Calculated properties

When Ca3WO6 (R-3) is calculated with DFT (r2SCAN), the isochoric heat capacity (50 K) is 23 J/(mol K), the isochoric heat capacity (100 K) is 76 J/(mol K), the isochoric heat capacity (200 K) is 155 J/(mol K), the isochoric heat capacity (298 K) is 194 J/(mol K), the isochoric heat capacity (600 K) is 233 J/(mol K) and the isochoric heat capacity (1000 K) is 243 J/(mol K).
We ran DFT (r2SCAN) on TiCrP (P-62m) and found that its isochoric heat capacity (50 K) is 4.8 J/(mol K), its isochoric heat capacity (100 K) is 24.6 J/(mol K), its isochoric heat capacity (200 K) is 52.5 J/(mol K), its isochoric heat capacity (298 K) is 63.3 J/(mol K), its isochoric heat capacity (600 K) is 71.7 J/(mol K) and its isochoric heat capacity (1000 K) is 73.8 J/(mol K).
We ran DFT (r2SCAN) on Pt2Au7 (P-62m) and found that its energy above hull is 68 meV/atom, its cohesive energy is 3.86 eV/atom, its states at Fermi level is 0.36 per eV per atom, its unenhanced Sommerfeld coefficient is 7.65 mJ/(mol K²), its density is 19.01 g/cm³ and its formation energy with spin-orbit coupling is 0.067 eV/atom.
We ran DFT (r2SCAN) on ordered Ga0.25Al1.75O3 (R-3) and found that its vibrational entropy (50 K) is 0.5 J/(mol K), its vibrational entropy (100 K) is 5.5 J/(mol K), its vibrational entropy (200 K) is 28.0 J/(mol K), its vibrational entropy (298 K) is 54.5 J/(mol K), its vibrational entropy (600 K) is 123.0 J/(mol K) and its vibrational entropy (1000 K) is 182.0 J/(mol K).